First-principles data

Crystal; Space group; Case; Method; Result
PtAl6Ge2; P-62m; -; r²SCAN; "energy above the hull (EAH) 98 meV atom⁻¹; cohesive energy 4.13 eV per atom; DOS at the Fermi level 0.30 per eV per atom; band-structure Sommerfeld coefficient γ_band 6.48 mJ/(mol K²); density 5.53 g cm⁻³; formation energy with SOC -0.238 eV per atom"
Rb₄CePa₃O₁₂; No. 229; -; r²SCAN; "energy above the hull (EAH) 40 meV atom⁻¹; cohesive energy 6.16 eV per atom; DOS at the Fermi level 0.39 per eV per atom; band-structure Sommerfeld coefficient γ_band 18.4 mJ/(mol K²); density 6.72 g cm⁻³; formation energy with SOC -3.187 eV per atom"
Ga₂Al₂As₃Sb; No. 35; -; GGA-PBEsol; "min. optical phonon freq. at Γ (imag. as negative) 65.80 cm^-1; average linear CTE at 300 K 4.413 ×10⁻⁶ K⁻¹; Gruneisen gamma at 300 K 0.552; molar heat capacity at constant pressure and 300 K 183.20 J/(mol K); entropy at 298.15 K 258.24 J/(mol K)"
Sc₆Se₅; No. 12; -; r2SCAN+rVV10, harmonic; "first phonon band gap edge ratio from r2SCAN (upper/lower, 1 when there is no gap) 1; zero-point energy (r2SCAN) 32.2 meV atom⁻¹; vib. entropy (298 K, r2SCAN) 360 J/(mol K)"
Pd6AuSn; C2/m; -; r²SCAN; "energy above the hull (EAH) 0.0 meV atom⁻¹; cohesive energy 4.21 eV per atom; DOS at the Fermi level 0.58 per eV per atom; band-structure Sommerfeld coefficient γ_band 10.88 mJ/(mol K²); density 12.58 g cm⁻³; formation energy with SOC -0.299 eV per atom"
MoWCo8Pt2; P-4m2; 1 + 1 superlattice; PBEsol+DMFT; γ 112.12 mJ/(mol K²)
TiGaSb; No. 129; -; r²SCAN; "energy above the hull (EAH) 127 meV atom⁻¹; cohesive energy 3.70 eV per atom; DOS at the Fermi level 0.71 per eV per atom; band-structure Sommerfeld coefficient γ_band 5.01 mJ/(mol K²); density 6.88 g cm⁻³; formation energy with SOC -0.344 eV per atom"
CrRhPt₄; No. 70; -; r²SCAN; "energy above the hull (EAH) 25 meV atom⁻¹; cohesive energy 5.48 eV per atom; DOS at the Fermi level 1.38 per eV per atom; band-structure Sommerfeld coefficient γ_band 19.50 mJ/(mol K²); density 17.57 g cm⁻³; formation energy with SOC -0.203 eV per atom"